When ZnAlAsSe (space group R3m) is calculated with r2SCAN+rVV10, the aa component of the lattice thermal conductivity tensor at 300 K (BTE with r2SCAN force constants) is 20.42 W/mK, the phonon thermal conductivity along b at 300 K from r²SCAN Boltzmann transport calculations is 20.42 W/mK, the lattice thermal conductivity along [001] at 300 K obtained by solving the BTE with r2SCAN force constants is 16.88 W/mK, the phonon mean free path at 50% cumulative lattice thermal conductivity at 300 K (BTE, r2SCAN) is 91.7 nm, the isotopically pure average lattice thermal conductivity at 300 K (r2SCAN, BTE) is 20.15 W/mK and the r2SCAN BTE 4ph share of heat-carrying phonon scattering at T = 300 K is 13.0 %.
When silver cadmium aluminum telluride (AgCdAlTe₃) (space group Cm, #8) is calculated with r²SCAN, the aa component of the lattice thermal conductivity tensor at 300 K (BTE with r2SCAN force constants) is 1.90 W/mK, the phonon thermal conductivity along b at 300 K from r²SCAN Boltzmann transport calculations is 2.29 W/mK, the lattice thermal conductivity along [001] at 300 K obtained by solving the BTE with r2SCAN force constants is 1.88 W/mK, the phonon mean free path at 50% cumulative lattice thermal conductivity at 300 K (BTE, r2SCAN) is 95.7 nm, the isotopically pure average lattice thermal conductivity at 300 K (r2SCAN, BTE) is 2.01 W/mK and the r2SCAN BTE 4ph share of heat-carrying phonon scattering at T = 300 K is 24.4 %.
When Cd₂SeS (space group P3m1, #156) is calculated with r²SCAN, the aa component of the lattice thermal conductivity tensor at 300 K (BTE with r2SCAN force constants) is 8.15 W/mK, the phonon thermal conductivity along b at 300 K from r²SCAN Boltzmann transport calculations is 8.15 W/mK, the lattice thermal conductivity along [001] at 300 K obtained by solving the BTE with r2SCAN force constants is 8.04 W/mK, the phonon mean free path at 50% cumulative lattice thermal conductivity at 300 K (BTE, r2SCAN) is 207.6 nm, the isotopically pure average lattice thermal conductivity at 300 K (r2SCAN, BTE) is 8.31 W/mK and the r2SCAN BTE 4ph share of heat-carrying phonon scattering at T = 300 K is 36.2 %.